Calculated properties

| Compound | Space group | Functional | Remark | Result |
|---|---|---|---|---|
| IrCoNb2 | Pmn2_1, no. 31 | PET-MAD-S 1.6 (machine-learned potential) | doubtful: it relaxed to a cell whose proportions differ from the given one's by over 8% | unit-cell volume (8 atoms) 125.2 Å³; volume per atom 15.65 Å³ |
| Zn5Pd5Zr2 | Cm, no. 8 | PET-OMat-S (machine-learned potential) | - | volume of the unit cell (Z = 2) 393.8 Å³ |
| PtPd5Zr2Sc4 | C2/m, no. 12 | PET-OMat-S (machine-learned potential) | - | cell volume (Z = 2) 458.7 Å³; volume per atom 19.11 Å³ |
| GaAlP2 | R3m | r2SCAN+D3(BJ) | - | unit cell volume (hexagonal axes) 243.8 Å³; number of atoms in the cell 12 |
| C12H16Cl3Cu3N4 | P-1, no. 2 | r2SCAN+rVV10 | - | cell volume 799.5 Å³; number of atoms in the cell 76 |
| Zn2EuP2 | P-3m1, no. 164 | r2SCAN0 | - | unit cell volume 100.9 Å³; number of atoms in the cell 5 |
| Ga2PN | P-4m2, no. 115 | DFT (PBE) | - | unit-cell volume 63.88 Å³; number of formula units Z 1 |
| Zr3Si | P4_2/n, no. 86 | r2SCAN meta-GGA | - | unit cell volume (32 atoms) 661.7 Å³ |